Computed values

| compound | symmetry | case | functional | work function φ [eV] |
|---|---|---|---|---|
| YbRh2Ge2 (ytterbium rhodium germanide) | I4/mmm | (101)-oriented surface, top layer Yb, then Rh | r2SCAN | 2.80 |
| Ag4Cu intermetallic | - | (001) film, thickness ≈ 9 Å, indexed as {111} in the underlying cubic cell, Au substituted for the outermost Ag | PBEsol | 5.10 |
| URh6Sn intermetallic | P4/mmm | (111)-oriented surface | r2SCAN | 4.14 |
| YbNiSi2 (ytterbium nickel silicide) | Cmcm | (131)-oriented surface, non-spin-polarized | r2SCAN | 4.03 |
| GdTe3 (gadolinium telluride) | Cmcm | sheet, layer number N = 1 | r²SCAN+D3(BJ) | 5.11 |
| InSnBi intermetallic | P3m1 | (11-20)-oriented surface, film thickness 3.4 Å | HSE06 | 4.11 |
| MnAl4 intermetallic | Cm | (021)-oriented surface, top layer Al, then Al and Al | r2SCAN | 4.12 |
| Cu3Au-type VIr3 | - | (221)-oriented surface | r2SCAN | 4.86 |
| Fe3Ni13 intermetallic | Im-3m | (111)-oriented surface | r2SCAN | 4.96 |
| Zr2GaSb3 (zirconium gallium antimonide) | P-4m2 | (001)-oriented surface | r2SCAN | 4.79 |
| MgHfZrPd intermetallic | P4mm | (101)-oriented surface, top layer half a plane of Hf, then Pd | r2SCAN | 3.72 |
| La5Au2 | C2/c | (100) surface | r2SCAN | 2.50 |
| Co3AgCu3 intermetallic | R3m | (11-20)-oriented surface, film thickness 3.8 Å | PBEsol | 4.47 |
| BaW24Al4Ge2B24 | P-42m | (001)-oriented surface | r2SCAN | 1.45 |
| RuIrTe4 (ruthenium iridium telluride) | P2_1/c | (001)-oriented surface | r²SCAN+rVV10 | 4.57 |
| TiAu2 intermetallic | I4/mmm | (101)-oriented surface, top layer half a plane of Au, then Ti | r2SCAN | 4.43 |